Calculated properties

Formula  Symmetry  System  Theory  Calculated minimum direct band gap [eV]
Ca4Sn2S3O5  Pm  -1% biaxial strain in the (001) plane  WC  0.705